Compound; Symmetry; System; Method; Remark; Result; measured
TaIrAu; Imm2; -; r2SCAN; -; electronic DOS at the Fermi energy 0.44 per eV per atom; -
RbScO2; R-3m; holes; r2SCAN + spin-orbit coupling; -; "Seebeck coefficient (1e+18 cm⁻³ doping, 600 K) 844 μV K⁻¹; Seebeck coefficient (1e+19 cm⁻³ doping, 600 K) 646 μV K⁻¹; Seebeck coefficient (1e+20 cm⁻³ doping, 600 K) 448 μV K⁻¹; Seebeck coefficient (1e+21 cm⁻³ doping, 600 K) 251 μV K⁻¹"; -
Si0.90625Ge0.09375/Si0.125Ge0.875 on Si(110); -; -; HSE06 + spin-orbit coupling; -; "electron barrier from Si0.90625Ge0.09375 into Si0.125Ge0.875 0.109 eV; hole barrier from Si0.90625Ge0.09375 into Si0.125Ge0.875 -0.820 eV; calculated Eg(Si0.90625Ge0.09375) 1.039 eV; calculated Eg(Si0.125Ge0.875) 0.328 eV"; -
NbCoZn; P-62m, hexagonal; -; r2SCAN; -; "color coordinate L* 82; a* 1; CIE b* 1; CIELAB chroma 1"; -
C6H3I2NSe3; P-1; -; evGW0@r2SCAN; -; calculated VBM–CBM gap 1.80 eV; -
zinc-blende AlN; -; temperature: 300; Boltzmann equation in PET-MAD, on a structure that the potential relaxed and DFT didn't; -; "directionally averaged lattice contribution to the thermal conductivity at room temperature (MLFF + BTE) 289.65 W/(m K); lattice thermal conductivity along the most conductive direction at room temperature from the Boltzmann transport equation with a machine-learned potential 289.65 W/(m K); phonon thermal conductivity κph in the direction where it is lowest, from the Boltzmann equation with an ML potential at room temperature 289.65 W/(m K); max-to-min anisotropy ratio of the phonon thermal conductivity at room temperature from BTE calculations with a machine-learned force field 1.00; average lattice thermal conductivity without isotope scattering at room temperature from the Boltzmann transport equation with a machine-learned interatomic potential 289.96 W/(m K); average phonon linewidth-to-frequency ratio at room temperature from the Boltzmann transport equation with a machine-learned interatomic potential 0.18 %"; AlN (P63mc): thermal conductivity 260 W/(m K) (ceramic, >99.8% purity)
rock-salt LaN; Fm-3m; -; r2SCAN+rVV10; -; "theoretical density 6.86 g/cc; ΔE vs. competing phases 10 meV/atom; cohesive energy 6.10 eV atom⁻¹"; density 6.73 g/cm³ (cubic, 298 K), cohesive energy 6.244 eV per atom (heats of formation)
GdZn2; Imma, orthorhombic; -; r2SCAN; -; "magnitude of e²qQ/h at the Zn site 14.2 MHz; highest ν_NQR(Zn) 4.24 MHz"; -
Cs2PbIBrCl2; I4mm, tetragonal; -; r2SCAN+rVV10; -; "principal EFG component Vzz at the Br site 11.0 ×10²¹ V/m²; η of the EFG at Br 0.00; magnitude of e²qQ/h at the Br site 81.8 MHz; highest ν_NQR(Br) 40.9 MHz; principal EFG component Vzz at the Cl site 7.88 ×10²¹ V/m²; η of the EFG at Cl 0.22"; -
TbH3; P213, cubic; -; r2SCAN; 4f moments left out; net spin moment 0.00 μ_B/atom; -
BaMn(PO4)2; P-3; at 300 K; r2SCAN+U; -; "median heat-carrier speed in the most thermally conductive direction 2.4 km/s; median phonon scattering time for heat-carrying modes in the direction of best heat conduction 3.4 ps"; -
SrCrF5; P212121, orthorhombic; -; r2SCAN+U shifted to the HSE06 gap; -; "long-wavelength refractive index 1.53; optical permittivity ε_opt 2.33; index of refraction at 589 nm 1.54; long-wavelength Δn 0.010; double refraction for 589 nm light 0.010; reciprocal dispersive power 76"; -
TiCoSn; Pnma, orthorhombic; -; r2SCAN; -; "largest magnetic moment from the spin density integrated over an atomic sphere 1.37 μ_B; average spin splitting in the highest 1 eV of occupied states 0.049 eV; mean spin splitting ⟨ΔEs⟩ of the empty bands (lowest 1 eV) 0.058 eV; maximum spin polarisation of the current 11 %; energy difference E_non-AM − EAM between the most stable non-altermagnetic and altermagnetic orders 13 meV per magnetic atom"; -
defect chalcopyrite ZnGa2Se4; I-4; -; HSE06; -; calculated VBM–CBM gap 2.49 eV; band gap 2.2 eV (defect chalcopyrite, 298 K, approximate)
MgTl2Te4; R-3m; -; BEEF-vdW; -; lowest zone-centre optic mode frequency (negative when imaginary) 16.17 cm⁻¹; -
Ba3OSe2; C2/c; -; r2SCAN+rVV10; -; "mean force-constant self-term for Ba 78 N/m; mean force-constant self-term for O 96 N/m; mean force-constant self-term for Se 51 N/m"; -
Ag2Mg2TeO6; C2/m, monoclinic; -; r2SCAN; -; "optical permittivity ε_opt 3.65; ionic permittivity 3.11; index of refraction 1.91; birefringence 0.087; optical reflectivity at photon energies below Eg 0.098; electronic contribution to the polarizability 17.0 Å³ per formula unit"; -
C5H9N9O2S; P-1; -; r2SCAN+rVV10; -; "average net Bader charge per C atom 0.49 e; average net Bader charge per H atom 0.27 e; average net Bader charge per O atom -1.04 e; average net Bader charge per N atom -0.44 e; average net Bader charge per S atom 1.22 e"; -
Hf3TeBr7; Cm, monoclinic; -; r2SCAN+rVV10; -; "valence band DOS mass 8.7 m₀; effective valence band density of states (300 K) 6.4e+20 cm^-3; VB1–VB2 splitting in the spin channel of the VBM 0.05 eV"; -
Y6FeSi2S14; P3, trigonal; -; r2SCAN; -; electron effective mass m* 34.00 m₀; -
Zr2CoCuSn2; P3m1, trigonal; -; r2SCAN; -; "plasma energy 0.71 eV; √⟨v_F²⟩ 2.20 ×10⁵ m/s; electrical resistivity times electron MFP 278 ×10⁻¹⁶ Ω m²; lowest plasma frequency ωp 0.45 eV; highest plasma frequency ωp in any direction 0.81 eV; best-axis ρλ 235 ×10⁻¹⁶ Ω m²"; -
ilmenite-type TiSnO3; -; -; r2SCAN; -; "theoretical density 4.43 g/cc; ΔE vs. competing phases 11 meV/atom; cohesive energy 5.84 eV atom⁻¹"; -
Ca5(AsO4)3(O2); P63/m, hexagonal; -; r2SCAN; -; bulk modulus (K) 67.7 GPa; -
RhGeO4; Cmmm, orthorhombic; -; r2SCAN; -; "critical temperature for antiferromagnetic order 75 K; T_MFA 223 K; Weiss constant θ 173 K; bandwidth of the spin-wave dispersion 292 meV; spin-wave velocity vsw (maximum) 20 km/s"; -
RaCo(SO4)2; P-1; -; r2SCAN+U; -; net spin moment 0.00 μ_B/atom; -
Ta8Nb2Au; C2/m, monoclinic; -; r2SCAN; -; "width of the hyperbolic region 0.00 eV; ⟨ε2^inter⟩ (800–2500 nm) 59"; -
cubic ScN(100)/orthorhombic Na2PtO2(001) heterostructure, lattice match 2; -; -; r2SCAN+rVV10 with HSE06 band edges; -; "hole barrier from ScN into Na2PtO2 0.721 eV; electron barrier from Na2PtO2 into ScN -1.54 eV"; -
SrCa3Mg4; P4/mmm, tetragonal; -; vdW-DF-cx; -; calculated VBM–CBM gap 0.00 eV; -
SrCu2O2; I41/amd; +2% uniaxial strain along [001]; PBEsol; -; "lowest zone-centre optic mode frequency (negative when imaginary) 51.18 cm⁻¹; average high-frequency dielectric constant 6.248; direction-averaged n(0) 2.500; ne − no -0.114"; -
Co2VSi; Fm-3m, cubic; -; PBEsol; -; "plasma frequency of the majority-spin carriers 3.5 eV; majority-spin density of states at the Fermi level 0.72 per eV per atom; λep for majority-spin carriers 0.88; majority-spin transport electron-phonon coupling constant 0.88; plasma frequency of the minority-spin carriers 1.4 eV; minority-spin density of states at the Fermi level 0.56 per eV per atom"; -
Na2Li2B2O5; Cmcm, orthorhombic; temperature: 300 K; r2SCAN; -; "phonon frequency below which 50% of the heat is carried for a grain size of 100 nm 128 cm⁻¹; phonon frequency below which 90% of the heat is carried for a grain size of 100 nm 300 cm⁻¹"; -
In2TiO5; Pnma; Sn on In's site, site 4c at 0.17 0.25 0.74; HSE06; -; "transition level ε(+/0) measured from the VBM 3.69 eV; transition level ε(+/0) measured down from the CBM 0.00 eV"; -